[r2SCAN+rVV10] Mg2SeBr2 (No. 164): formation enthalpy = -1.6 eV/atom
[r2SCAN+DMFT at 600 K with a fixed double counting, paramagnetic] Mn4NbHf (No. 186), double counting: fixed, bands: r2scan, kelvin: 600: energy gap from paramagnetic DMFT = 0.0 eV, largest PM-state long-lived site magnetic moment along one axis calculated with DMFT = 1.04 Bohr magnetons, largest equal-time local moment along one axis in DMFT = 2.32 Bohr magnetons
[r2SCAN+rVV10] Zn(NO3)2·2H2O (No. 14): one-dimensional rms displacement of Zn atoms at 298 K = 0.111 angstrom, one-dimensional rms displacement of N atoms at 298 K = 0.110 angstrom, one-dimensional rms displacement of H atoms at 298 K = 0.198 angstrom, one-dimensional rms displacement of O atoms at 298 K = 0.131 angstrom
[DFT-LDA] InGa2Al3Sb6 (P3m1), +2% biaxial strain in the (11-20) plane, other dimensions held: calculated E_gap = 0.0 eV
[r²SCAN] LaRhPdSnSb (P4/nmm): density of states at the Fermi level with spin-orbit coupling = 0.50 per eV per atom
[r²SCAN] Y5Ir2Ag2 (Cmce): resistivity × MFP, worst axis = 28.4 ×10⁻¹⁶ Ω m²
[r2SCAN+rVV10 with HSE06 band edges] K3Ag3As2 (R-3m), Ge on As's site: number of unpaired electrons per defect of charge +1 = 2, number of unpaired electrons per defect of charge 0 = 1, number of unpaired electrons per defect of charge -1 = 0.00
[r²SCAN] In4Au2Ba3 (No. 12): width of the photon-energy range with hyperbolic dispersion = 0.00 eV, average interband dielectric loss factor ε″ over the 800–2500 nm band = 26
[r²SCAN] MoAs (No. 109): stiffness matrix element C33 = 264.0 GPa, stiffness matrix element C44 = 88.64 GPa, Voigt-Reuss-Hill Poisson ratio ν_VRH = 0.290, longitudinal acoustic velocity (polycrystalline average) = 6.091 km/s, vt (polycrystal) = 3.310 km/s, Debye temperature from elastic wave velocities = 434.6 K
[r²SCAN] ZnPt2Zr (No. 59): single-crystal elastic constant C44 = 41.3 GPa, single-crystal elastic constant C55 = 39.7 GPa, single-crystal elastic constant C66 = 48.3 GPa
[r²SCAN] ZnMg3Ba (No. 194): real part of the dielectric constant at a wavelength of 633 nm = -7.1, imaginary relative permittivity (2nk) at 633 nm = 18
[r2SCAN+rVV10] triclinic HfZrO4(001) [baddeleyite (001)]/orthorhombic ScAlN2(010) [wurtzite (10-10)] interface: work per unit area to separate the interface into two free surfaces = 2.38 J/m², minimum distance across the interface d_min = 2.07 angstrom, interface dipole potential = 1.81 eV
[r2SCAN+rVV10 with HSE06 band edges] ordered CuIn0.5Ga0.5TeSe (No. 5), Mg_In, in the growth environment that most promotes this defect: E_f(q = 0, EF = E_VBM) = 0.76 eV, E_f(q = -1, EF = E_VBM) = 0.79 eV
[r²SCAN] SnAl3Ga2Ca5 (No. 187): mean Bader charge on calcium atoms = 1.30 e, mean Bader charge on gallium atoms = -1.93 e, mean Bader charge on aluminum atoms = -0.07 e, mean Bader charge on tin atoms = -2.40 e
[PET-MAD-S 1.6 (machine-learned potential)] beta-TiAl2O5: V/N = 10 Å3/atom
[r2SCAN+rVV10] ThGdKTe6 (No. 38): V/N = 36 Å3/atom